r²SCAN gives MnIrCuGa (F$\bar{4}$3m, No. 216) a reflectance (450 nm) of 52 %, a reflectance (550 nm) of 50 %, a reflectance (633 nm) of 53 % and a reflectance (650 nm) of 54 %.
HSE06 gives BiNiSc2O6 (R3) a sizes of the largest moments within atomic spheres (Ni) of 1.71 μB, a sizes of the largest moments within atomic spheres (O) of 0.14 μB and a sizes of the largest moments within atomic spheres (Bi) of 0.11 μB.
HSE06 gives the (Ge$_{Al}$ + Sc$_{Al}$) complex in AlN (aluminum nitride) a net spin moment (charge +1) of 0 μB and a net spin moment (charge -1) of 0 μB.
HSE06 predicts that Na2GeO3 (Cmc21) has an energy of formation of -1.83 eV/atom.
r2SCAN+U predicts that ZnMn$_{3}$Nb$_{2}$O$_{9}$ (P3c1, No. 158) has an electron density of states mass of 0.51 m_e, an effective density of conduction states at 300 K of 9.3e+18 per cm³, a distance to the next conduction band of its spin of 0.14 eV, a distance to the conduction bottom of the other spin of 0.16 eV, a hole mass of 3.9 m_e and a hole density of states mass of 3.9 m_e.
PBEsol predicts that Ca$_{2}$LaNbO$_{6}$ (R3, No. 146) (at 4 gigapascals) has a lowest optical phonon at the zone centre (negative if imaginary) of 137.9 cm⁻¹, a mean electronic relative permittivity of 4.588, a long-wavelength refractive index (mean over directions) of 2.142 and a birefringence (extraordinary less ordinary index) of -0.053.
r2SCAN+U gives MnGa2O4 (C2/m) a distance to the next valence band of its spin of 0.10 eV.
r2SCAN with spin–orbit coupling gives negative charge carriers (e⁻) in Ca$_{2}$GaGeN (P2$_{1}$/m, No. 11) (remark: The undoped crystal's own electrons and holes change the coefficient by 10 μV/K or more up to 10¹⁹ per cm³ at 300 K, up to 10²⁰ at 600 K and up to 10²⁰ at 900 K, and the second set's often at heavier doping and lower temperature too. Those values, of which some even have their sign reversed, hang on the gap, and on giving electrons and holes the same relaxation time. r2SCAN usually makes a gap too narrow. HSE06 gives these bands a gap of 0.42 eV) a highest power factor over relaxation time (300 K) of 13 ×10¹⁰ W/(m K² s), a highest power factor over relaxation time (600 K) of 28 ×10¹⁰ W/(m K² s) and a highest power factor over relaxation time (900 K) of 39 ×10¹⁰ W/(m K² s).